Simulation summary

Q: What does DFT-r2SCAN give for monoclinic ZrNi3Si2 [#12]?
A: The second-order elastic constant C46 is 9.6 GPa.

Task: estimate the DFT-r2SCAN result for orthorhombic Sc3CSb [#65].
Answer: second-order elastic constant C44 51.2 GPa, second-order elastic constant C55 61.9 GPa and second-order elastic constant C66 42.0 GPa

Q: What does DFT-r2SCAN give for hexagonal Nd3UO6Cl3 [#176]?
A: The second-order elastic constant C11 is 141 GPa, the second-order elastic constant C12 is 63.5 GPa, the second-order elastic constant C13 is 52.5 GPa, the second-order elastic constant C33 is 209 GPa and the second-order elastic constant C44 is 43.9 GPa.

Q: What does DFT-r2SCAN give for NiAs-type MoN?
A: The second-order elastic constant C11 is 606 GPa, the second-order elastic constant C12 is 213 GPa, the second-order elastic constant C13 is 237 GPa, the second-order elastic constant C33 is 802 GPa and the second-order elastic constant C44 is 280 GPa.

Q: What does DFT-r2SCAN give for orthorhombic IrZnIn [#47]?
A: The second-order elastic constant C11 is 303 GPa, the second-order elastic constant C12 is 82.7 GPa, the second-order elastic constant C13 is 98.9 GPa, the second-order elastic constant C22 is 209 GPa, the second-order elastic constant C23 is 42.3 GPa and the second-order elastic constant C33 is 278 GPa.

Q: What does DFT-r2SCAN give for La4AgGeN [Cmcm]?
A: The second-order elastic constant C11 is 103 GPa, the second-order elastic constant C12 is 47.8 GPa, the second-order elastic constant C13 is 36.3 GPa, the second-order elastic constant C22 is 105 GPa, the second-order elastic constant C23 is 45.6 GPa and the second-order elastic constant C33 is 103 GPa.

Q: What does r2SCAN+rVV10 give for C12H8MnN6O5 [P-1]?
A: The second-order elastic constant C24 is 11.4 GPa, the second-order elastic constant C25 is -2.0 GPa, the second-order elastic constant C26 is -3.6 GPa, the second-order elastic constant C34 is 17.7 GPa, the second-order elastic constant C35 is 8.1 GPa and the second-order elastic constant C36 is -1.8 GPa.

Q: What does r2SCAN+rVV10 give for C22H42Si2 [P-1]?
A: The second-order elastic constant C45 is 2.6 GPa, the second-order elastic constant C46 is -3.3 GPa and the second-order elastic constant C56 is -5.2 GPa.

Task: estimate the DFT-r2SCAN result for monoclinic BaHfGe2O7 [#5].
Answer: second-order elastic constant C46 18.7 GPa

Q: What does DFT-r2SCAN give for triclinic Sr2Cu(HSeO3)2(SeO3)2 [#2]?
A: The second-order elastic constant C44 is 10.4 GPa, the second-order elastic constant C55 is 25.0 GPa, the second-order elastic constant C66 is 21.3 GPa, the second-order elastic constant C14 is 1.4 GPa, the second-order elastic constant C15 is 3.6 GPa and the second-order elastic constant C16 is -8.5 GPa.

Q: What does DFT-r2SCAN give for orthorhombic Pt2RhAl [#69]?
A: The second-order elastic constant C44 is 75.8 GPa, the second-order elastic constant C55 is 97.8 GPa and the second-order elastic constant C66 is 98.4 GPa.

Task: estimate the DFT-r2SCAN result for CaZn3F8 [Cm].
Answer: second-order elastic constant C11 111 GPa, second-order elastic constant C12 66.6 GPa, second-order elastic constant C13 48.3 GPa, second-order elastic constant C22 145 GPa, second-order elastic constant C23 53.2 GPa and second-order elastic constant C33 143 GPa

Task: estimate the DFT-r2SCAN result for Zr2Ni2Rh4B [I4/mmm].
Answer: second-order elastic constant C11 364 GPa, second-order elastic constant C12 136 GPa, second-order elastic constant C13 169 GPa, second-order elastic constant C33 322 GPa, second-order elastic constant C44 89.3 GPa and second-order elastic constant C66 74.4 GPa

Task: estimate the DFT-r2SCAN result for monoclinic Pd8Si2Te [#12].
Answer: second-order elastic constant C11 175 GPa, second-order elastic constant C12 131 GPa, second-order elastic constant C13 115 GPa, second-order elastic constant C22 208 GPa, second-order elastic constant C23 146 GPa and second-order elastic constant C33 214 GPa

Task: estimate the DFT-r2SCAN result for ScNiRhPt [Pmmm].
Answer: second-order elastic constant C11 267 GPa, second-order elastic constant C12 155 GPa, second-order elastic constant C13 155 GPa, second-order elastic constant C22 263 GPa, second-order elastic constant C23 138 GPa and second-order elastic constant C33 278 GPa

Task: estimate the r2SCAN+rVV10 result for monoclinic La2Co [#12] (remark: elastically unstable).
Answer: second-order elastic constant C11 41.3 GPa, second-order elastic constant C12 24.5 GPa, second-order elastic constant C13 16.9 GPa, second-order elastic constant C22 90.6 GPa, second-order elastic constant C23 21.4 GPa and second-order elastic constant C33 70.2 GPa